Computed values

Hg₅Se₄S (R3m, rhombohedral), (011̄2) surface, terminated by a half-occupied layer of Hg, with Se, Hg and S beneath / r²SCAN+rVV10 / work function Φ 4.28 eV
intermetallic Ti₅In₂Bi (I4/mmm, tetragonal), (100) surface, 8.4-Å-thick slab / DFT-HSE06 / work function Φ 4.13 eV
InSnBi (I4mm), (100) surface, 3.6 Å film / SOGGA / work function Φ 3.96 eV
intermetallic SrMg₄Ga (Cmcm, orthorhombic), (112) surface, Mg-terminated, with Ga beneath / DFT-r2SCAN / work function Φ 3.48 eV
intermetallic Ni₂Pt₃Zn (P4/mmm, tetragonal), (001) surface, terminated by a half-occupied layer of Zn, with Pt beneath / DFT-r2SCAN / work function Φ 4.11 eV
hafnium zirconium niobium nitride (HfZr₂NbN₄) (R3̄m, rhombohedral), (112̄0) surface, 6.4-Å-thick slab / optB88-vdW / work function Φ 3.35 eV
CdIn₂GeAs₄ (I4̄2m, tetragonal), (100) surface, 15.1-Å-thick slab / DFT-r2SCAN / work function Φ 3.95 eV
hafnium aluminum silicide (Hf₄AlSi) (I422, tetragonal), (112) surface / r²SCAN+rVV10 / work function Φ 3.69 eV
zinc phosphide (ZnP₂) (Pna2₁, orthorhombic), (010) surface, 7.6-Å-thick slab / DFT-HSE06 (remark: doubtful) / work function Φ 5.33 eV
eta-carbide-type Zr₄Pd₂O, (111) surface, terminated by 3 Pd, with 3 Zr beneath / DFT-r2SCAN / work function Φ 3.96 eV
intermetallic Ta₂Nb₃Mo₂ (R3̄m, rhombohedral), (101̄0) surface / DFT-r2SCAN / work function Φ 3.83 eV
Pd8GaSn2 (P4/mmm), (113) surface / DFT-r2SCAN / work function Φ 4.67 eV
β1-Cu3Al (Fm-3m), (211) surface / DFT-r2SCAN / work function Φ 4.56 eV
niobium telluride (Nb₃Te) (Pm3̄n, cubic), (110) surface, terminated by a half-occupied layer of Te, with Nb beneath / DFT-r2SCAN / work function Φ 3.91 eV
Pt2Sn (I4/mmm), (114) surface / DFT-r2SCAN / work function Φ 4.68 eV
Sr3YMg4 (P4/mmm), (100) surface, ending in 4 Mg over Sr3Y / DFT-r2SCAN / work function Φ 3.38 eV
intermetallic MgAu₇Al₂ (I4/mmm, tetragonal), (110) surface, 6.4-Å-thick slab / DFT-HSE06 / work function Φ 4.66 eV
lithium neodymium germanide (Li₂Nd₂Ge₃) (Cmcm, orthorhombic), (100) surface, Li₂Nd₂Ge₃-terminated, with Li₂Nd₂Ge₃ beneath / DFT-r2SCAN / work function Φ 3.59 eV
Ti2VIr (Ama2), (011) surface, ending in half a plane of Ti over Ti2Ir / DFT-r2SCAN / work function Φ 3.88 eV
intermetallic Zr₄WZn₃ (P4/mmm, tetragonal), (110) surface, 11.8-Å-thick slab / DFT-r2SCAN / work function Φ 4.22 eV
TiHg (P4/mmm), (101) surface / DFT-r2SCAN / work function Φ 4.42 eV
magnesium hafnium nitride (MgHf₂N₃) (Pnma, orthorhombic), (101) surface / DFT-r2SCAN / work function Φ 2.20 eV
VCoRuSi (P4/nmm), (201) surface / DFT-r2SCAN / work function Φ 4.76 eV
intermetallic Pt₃Pd₂, (110) slab, slab thickness ca. 8 Å, Miller indices {100} in the underlying cubic lattice, Au substitution at the outermost Pd positions / DFT (LDA) / work function Φ 5.87 eV
bismuth selenide (Bi₈Se₉) (R3̄m, rhombohedral), (0001) surface, Se-terminated, with Bi, Se, Bi, Se and Bi beneath / r²SCAN+rVV10 / work function Φ 4.85 eV
Fe3Rh4Zn (R-3m), (0001) surface, ending in half a plane of Zn over Rh / DFT-r2SCAN / work function Φ 4.45 eV
1T-NbTe₂, (0001) surface / r²SCAN+rVV10 / work function Φ 4.77 eV
yttrium gallium antimonide (Y₁₀Ga₃Sb₃) (P6̄2m, hexagonal), (101̄1) surface, terminated by a half-occupied layer of YGa, with YSb beneath / DFT-r2SCAN / work function Φ 3.19 eV
intermetallic CaCr₂Al₁₀ (P4/nmm, tetragonal), (100) surface, Ca₂Cr₂Al₂-terminated, with 4 Al beneath / DFT-r2SCAN / work function Φ 3.60 eV
DyOs2 (P63/mmc), (0001) surface, ending in half a plane of Os over Dy / DFT-r2SCAN / work function Φ 2.68 eV
intermetallic Nb₄Mo (I4/m, tetragonal), (110) surface, 10.3-Å-thick slab / DFT-HSE06 / work function Φ 3.68 eV
lutetium protactinium nitride (LuPa₃N₄) (R3̄m, rhombohedral), (011̄8) surface / DFT-r2SCAN / work function Φ 2.33 eV